First-principles data

GaAuS2 [#43] / DFT-r2SCAN / heat of formation: -0.47 eV per atom
Ni9ZnO10 [#2] / r2SCAN+U / √⟨u²⟩ per Cartesian component for Zn at 0 K: 0.039 Å / √⟨u²⟩ per Cartesian component for Ni at 0 K: 0.037 Å / √⟨u²⟩ per Cartesian component for O at 0 K: 0.053 Å
La2TeS2 [#71] / r2SCAN+rVV10 / first moment of the normalized lanthanum partial phonon density of states: 111 1/cm / first moment of the normalized tellurium partial phonon density of states: 79 1/cm / first moment of the normalized sulfur partial phonon density of states: 214 1/cm
PdSeO4 [C2/c], interstitial O / r2SCAN with HSE06 band edges / (1-/2-) thermodynamic transition level above the valence band edge: 3.14 eV / (1-/2-) thermodynamic transition level below the conduction band edge: 0.17 eV
Y3Ge5 [Fdd2] / DFT-r2SCAN / plasma energy ħω_p along a: 2.3 eV / ħω_p,b: 3.6 eV / plasma energy along the c axis: 1.7 eV
V4CP2 [P-62m] / DFT-r2SCAN / net spin moment: 0.03 μB/atom
ReTl2O2F4 [#12] / r2SCAN+rVV10 / m* of holes at 7° from the a-axis: 20 m_e / hole effective mass along b: 39 m_e / hole effective mass at 7° from the c* axis: 44 m_e
AuAsO3 [C2/m] / HSE06 + SOC / equilibrium electron-hole pair density of the undoped crystal at 300 K: 4.1e+16 per cm³ / equilibrium electron-hole pair density of the undoped crystal at 600 K: 2e+18 per cm³ / equilibrium electron-hole pair density of the undoped crystal at 900 K: 9.6e+18 per cm³
BaPdZnSb2 [P4/nmm] / r2SCAN+rVV10 / unscreened Drude plasma frequency ħω_p: 3.05 eV / smallest principal Drude plasma energy ħω_p: 1.94 eV / lowest plasmon frequency: 11.69 eV / solar absorptance of an opaque sample: 49 % / VLT (10 nm film): 37 % / bandwidth of hyperbolic dispersion: 0.00 eV
ZnBeGe2As4 [#121] / DFT-r2SCAN / minimum beryllium–arsenic bond distance d_min: 2.25 Å / minimum zinc–arsenic bond distance d_min: 2.42 Å / minimum germanium–arsenic bond distance d_min: 2.45 Å
Mg2SeS [P3m1] / DFT-r2SCAN / frequency of the strongest IR mode: 315 1/cm / IR intensity of the most intense mode: 622 km/mol / total IR intensity: 1357 km/mol / maximum polar LO phonon wavenumber: 396 1/cm
Ag6Se2S [#15] / DFT-r2SCAN / average electron effective mass: 0.33 m_e
Al3InS4Se2 [Cm] / DFT-PBEsol / speed of sound (shear waves, polycrystal): 2.271 km/s / elastic-constant Debye temperature TD: 254.7 K
IrSm2K2O7 [#167] / DFT-r2SCAN / F_vib(50 K): 55 meV atom⁻¹ / F_vib(100 K): 53 meV atom⁻¹ / F_vib(200 K): 40 meV atom⁻¹ / F_vib(298 K): 19 meV atom⁻¹ / F_vib(600 K): -84 meV atom⁻¹ / F_vib(1000 K): -278 meV atom⁻¹
CrBaS2 [#129], (101) slab, top layer Ba, then S / DFT-r2SCAN / change in distance of the outermost Ba atoms from the slab midplane on relaxation: -0.51 Å
KCu2NbSe4 [Ama2], Ho on Cu's site, site 4b at 0.25 0.39 0.25 / r2SCAN+rVV10 with HSE06 band edges (remark: further charges may be stable) / zero-phonon line (ZPL) for electron capture at q = +2: 1.25 eV / structural relaxation energy after a defect of charge +2 captures an electron: 0.28 eV / mean phonon energy of the q → q − 1 electron-capture transition with q = +2: 20 meV / S (Huang–Rhys, lower bound) for e⁻ capture at q = +2: 14.2 / PL band maximum ħω_max for radiative capture of a CBM electron in charge state +2: 0.98 eV
K8At3Br4 [#12] / r2SCAN+rVV10 / ΔE_hull: 54 meV atom⁻¹ / crystal density: 3.24 g/cc / formation energy E_f calculated with spin–orbit coupling (SOC): -1.548 eV per atom
Sc6O [#62] / DFT-r2SCAN / logarithmic derivative of the magnetic moment with respect to volume: 0.85 / K: 71.4 GPa
NaBTiO4 [I-4] / MACE-MPA-0 (machine-learned potential) / minimum optical phonon frequency ω_min at the Γ point (imaginary modes negative): 115.0 1/cm
SnNi2Sb [#187] / AM05 / D(E) averaged from about 0.2 eV below to about 0.2 eV above EF: 0.486 states/eV per atom / mean carrier speed at the Fermi energy: 6.638 10⁵ m/s
Sn2CuSc6 [#189] / DFT-r2SCAN / L*: 71 / a* (CIELAB colour): -4 / CIE b*: 0.00 / chroma C*: 4
SmCsSiS4 [#19] / r2SCAN+rVV10 / heat of formation: -1.70 eV per atom
ScFeMgO4 [#74] / r2SCAN+U / EFG Vzz (Mg): 0.25 ×10²¹ V/m² / magnesium electric field gradient (EFG) asymmetry parameter: 0.60 / magnitude of the Mg quadrupole coupling constant: 1.20 MHz / frequency of the uppermost Mg NQR line: 0.338 MHz / EFG Vzz (Fe): -2.00 ×10²¹ V/m² / iron electric field gradient (EFG) asymmetry parameter: 0.70
Pd2Ba2SbAs [#187] / r2SCAN+rVV10 / rigidity modulus: 24.5 GPa / Young's modulus E: 64.9 GPa / transverse contraction ratio: 0.33 / crystal density: 6.80 g/cc / K: 59.2 GPa / universal anisotropic index: 0.49
Au2Ag2Ca [#139] / DFT-r2SCAN / ε1 at 633 nm: -4.0 / ε2 at 633 nm: 14
In2ZnCu2S5 [#8], mobile electrons / HSE06 + SOC / thermopower S with 1e+18 carriers/cm³ at 300 K: -265 uV/K / thermopower S with 1e+19 carriers/cm³ at 300 K: -102 uV/K / thermopower S with 1e+20 carriers/cm³ at 300 K: -28 uV/K
C11H15NO3 [#2] / r2SCAN+rVV10 / ΔE_hull: 146 meV atom⁻¹ / atomisation energy per atom: 4.73 eV per atom / crystal density: 1.40 g/cc
Ba2SmSbO6 [Fm-3m], electrons / DFT-HSE06 / maximum PF/τ at 300 K with a Seebeck coefficient of at least 100 μV/K in magnitude: 2.5 ×10¹⁰ W/(m K² s) / maximum PF/τ at 600 K with a Seebeck coefficient of at least 100 μV/K in magnitude: 24 ×10¹⁰ W/(m K² s)
Sn3Ca4GeN8 [#166], 119Sn Mössbauer effect / DFT-r2SCAN / Sn isomer shift relative to CaSnO3 or SnO2: 0.66 mm/s / Sn quadrupole splitting: -0.18 mm/s / EFG Vzz (Sn): 2.13 ×10²¹ V/m² / tin electric field gradient (EFG) asymmetry parameter: 0.09
BiYSe3 [#11], Y-on-Bi antisite defect (YBi), under the most favorable growth conditions for the defect / r2SCAN+rVV10 with HSE06 band edges / formation energy E_f of the defect with charge +2 for a Fermi level at the top of the valence band: 0.27 eV / formation energy E_f of the defect with charge 0 for a Fermi level at the top of the valence band: -0.06 eV
W3Se5Te [#8] / r2SCAN+D3(BJ) / average distance d_avg from Se to the 3 nearest atoms: 2.534 Å
V3LiO8 [#11] / HSEsol (remark: without LO-TO splitting) / maximum zone-center phonon frequency (no LO-TO splitting): 1122 1/cm